DFT results

NpAcO4 (space group C2/m, no. 12) was studied in DFT-r2SCAN, where its unit cell volume equals 176.4 Å³ and its number of formula units Z equals 2.